Calculated properties

With DFT-HSE06, we obtain for double perovskite LiPr2RuO6 (remark: 4f levels left out) a computed smallest direct gap of 2.56 eV.

Calculations on YAuSnTe3 (space group P21/m) with DFT-HSE06 yield a computed smallest direct gap of 1.13 eV, a computed band gap with SOC of 0.82 eV and a computed minimum direct band gap with spin-orbit coupling of 1.02 eV.

With r2SCAN+U, we obtain for Ta2VO6 (space group P42/mnm) a computed smallest direct gap of 0.87 eV.

Calculations on K3Sr2SbO6 (space group C2/m, #12) with DFT-HSE06 yield a computed smallest direct gap of 4.01 eV, a computed band gap with SOC of 4.01 eV and a computed minimum direct band gap with spin-orbit coupling of 4.01 eV.

Calculations on Li2RaMnV2O8 (space group P-3, #147) with DFT-HSE06 yield a computed smallest direct gap of 3.82 eV and a computed band gap with SOC of 3.82 eV.

With DFT-HSE06, we obtain for Rb3K2OsO6 (space group C2/m, #12) a computed smallest direct gap of 1.40 eV.

With r2SCAN+rVV10, we obtain for Rb3Nd2HoTe6 (space group C2/m) (remark: 4f levels left out) a computed smallest direct gap of 2.10 eV.

Calculations on Zr4O5N2 (space group Fmm2) with DFT-HSE06 yield a computed smallest direct gap of 3.90 eV.

Calculations on ordered Li2Se0.5S0.5 (space group I41/amd, #141) with DFT-HSE06 yield a computed smallest direct gap of 4.02 eV and a computed band gap with SOC of 3.95 eV.

Calculations on ScSbS3 (space group Pnma, #62) with r2SCANh yield a computed smallest direct gap of 2.30 eV, a computed band gap with SOC of 2.21 eV, a crystal density of 3.68 g/cc and an energy above the convex hull of competing phases of -3 meV/atom.

With DFT-HSE06, we obtain for CsIr(PO4)2 (space group R-3, #148) a computed smallest direct gap of 1.20 eV.

With DFT-HSE06, we obtain for CdVO3Cl (space group Pnma, #62) a computed smallest direct gap of 4.33 eV, a crystal density of 4.06 g/cc and an energy above the convex hull of competing phases of 8 meV/atom.